First-principles data

* BaZnPF [P4/nmm]: HSE06 + spin-orbit coupling S (undoped, 600 K) -434 uV/K, S (undoped, 900 K) -266 uV/K
* C4H11NO4 [Pca21]: r²SCAN+rVV10 Vzz(N) -2.80 ×10²¹ V/m², asymmetry parameter of the electric field gradient at N 0.14, size of the N NMR quadrupolar coupling CQ 1.38 MHz, highest nuclear quadrupole resonance frequency of nitrogen 1.09 MHz